Computed values

| Formula | Symmetry | System | Method | Remark | Result |
|---|---|---|---|---|---|
| aluminum indium phosphide (AlIn2P3) | No. 182 | - | PET-OMat-S (machine-learned potential) | doubtful: the cell and its end members may not have kept one structure | mixing enthalpy with respect to P63/mmc AlP and P63/mmc InP 70.96 meV/atom |
| lithium dysprosium telluride (LiDyTe2) | No. 164 | - | r2SCAN+rVV10 | - | volume 28.1 Å3/atom |
| Sr3Ge2Si2 | No. 71 | - | r2SCAN | - | reflectivity for light of wavelength 450 nm 38 %; reflectivity for light of wavelength 550 nm 28 %; reflectivity for light of wavelength 633 nm 26 %; reflectivity for light of wavelength 650 nm 26 % |
| Sr2TlSbO6 | No. 148 | neutral missing O atom, 30-atom host supercell, chemical potentials taken from the elemental phases | BLYP+D3 | doubtful: it includes the strain energy of another functional's geometry | formation enthalpy 1.99 eV |
| CeCo2P2 | I4/mmm | - | r2SCAN | - | d(log moment)/d(log volume) 2.28; bulk modulus of elasticity 137 GPa |
| TaBO4 | No. 141 | hole carriers | HSE06 + SOC | - | S (600 K, doping 1e+18 cm⁻³) 711 uV/K; S (600 K, doping 1e+19 cm⁻³) 513 uV/K; S (600 K, doping 1e+20 cm⁻³) 316 uV/K; S (600 K, doping 1e+21 cm⁻³) 136 uV/K |
| InAl3PSb3 | No. 160 | - | PBE0 | - | calculated band-gap energy 1.54 eV |
| nickel copper phosphide (Ni3Cu2P8) | No. 2 | - | r2SCAN | - | net magnetic moment μ 0.00 μB per atom |
| uranium oxide (U3O8) | No. 65 | (010) in-plane biaxial strain of +2.25%, no out-of-plane cell relaxation | PBEsol | - | mean nearest-neighbour distance 2.113 Å; shortest U–neighbor distance in the first coordination shell 2.096 Å; longest U–X distance (X = first-shell neighbor) 2.350 Å |
| amorphous Zn40Sn23Al21In16 oxide | - | - | r2SCAN+rVV10 | a learned potential made the glass; this method failed its lab check; its conductivities tend to be low | diffuson thermal conductivity (Allen-Feldman) at 300 K 0.802 W m⁻¹ K⁻¹; α(300 K) 0.310 mm²/s |
| Au7In2SnBi2 intermetallic | No. 12 | - | r2SCAN | - | plasma frequency 5.63 eV; root-mean-square Fermi velocity 8.35 ×10⁵ m/s; ρ·λ 13.9 ×10⁻¹⁶ Ω m²; plasma frequency along the direction where it is lowest 3.24 eV; maximum plasma frequency 6.76 eV; best-axis ρλ 10.1 ×10⁻¹⁶ Ω m² |
| baddeleyite (ZrO2) | - | substitutional Hf on the Zr site complexed with interstitial O | HSE06 | - | E(+2/0) - E_VBM 0.99 eV; E_CBM - E(+2/0) 4.22 eV; E(0/-2) - E_VBM 2.46 eV; E_CBM - E(0/-2) 2.74 eV |
| CdxZn1−xGeP2 (x = 0.875) | No. 122 | substitutionally disordered alloy | HSE06 | - | bandgap calculated with spin–orbit coupling (SOC) 1.72 eV |
| Cs2Rb3CuSb2 | R-3m | - | r2SCAN+rVV10 | - | volume 40.2 Å3/atom |
| VW3Mo8 intermetallic | No. 71 | - | r2SCAN | - | interband imaginary permittivity ε″ at 0.5 eV 22; interband imaginary permittivity ε″ at 0.75 eV 21; interband imaginary permittivity ε″ at 1 eV 23; interband imaginary permittivity ε″ at 1.25 eV 26; interband imaginary permittivity ε″ at 1.5 eV 30; interband imaginary permittivity ε″ at 2 eV 27 |
| La2CuInSe4 | Cmcm | - | r2SCAN+rVV10 | - | nearest-neighbour bond length d(Cu–Se) 2.46 Å; nearest-neighbour bond length d(La–Se) 2.92 Å; nearest-neighbour bond length d(In–Se) 3.27 Å |
| P63/mmc Co(10-10) on C2/m Sc2Si2O7(110) | - | - | r2SCAN+rVV10 | - | shortest film–substrate distance 2.09 Å; interface dipole potential step ΔV 0.770 eV |
| As2Se2S | No. 2 | - | r2SCAN+rVV10 | - | B/G 2.22; longitudinal elastic wave velocity (vl) 2.75 km s⁻¹; shear sound velocity 1.46 km s⁻¹; average acoustic velocity 1.63 km s⁻¹; T_Debye 163 K; κL,min 0.35 W m⁻¹ K⁻¹ |
| Mg14ZnBi intermetallic | No. 187 | - | r2SCAN | - | DOS(EF) 0.36 per eV per atom |
| yttrium gallium telluride (Y4Ga2Te) | No. 122 | - | r2SCAN | - | elastic shear modulus 35.1 GPa; Young's modulus E 88.3 GPa; Poisson coefficient 0.26; ρ_calc 5.61 g cm⁻³; bulk modulus of elasticity 60.5 GPa; AU 0.46 |
| lithium molybdenum nitride (Li6MoN4) | No. 137 | for T = 300 K | r2SCAN | - | third-order anharmonic force in classically sampled thermal configurations as a percent of the harmonic force 16; four-phonon scattering as a percentage of all scattering of heat-carrying phonons 4; 100 × κC/(κP + κC) 6 |
| lithium zinc aluminum fluoride (LiZnAlF6) | No. 163 | - | r2SCAN shifted to the HSE06 gap | - | n⊥c (λ = 589 nm) 1.43; n (E ∥ c, λ = 589 nm) 1.40 |
| ScTa2Fe9 intermetallic | No. 166 | - | r2SCAN + SOC | - | magnetocrystalline anisotropy energy per unit volume 4.02 MJ/m³; MAE 0.45 meV per magnetic atom; μ₀H_a 7.7 T; magnetic hardness parameter κ 1.70; theoretical maximum energy product 347 kJ/m³; spin magnetization 1.32 T |
| Mg2ZnMoO6 | R3 | - | r2SCAN | - | C11 239 GPa; C12 89.1 GPa; C13 19.4 GPa; C33 123 GPa; C44 40.3 GPa; C14 16.2 GPa |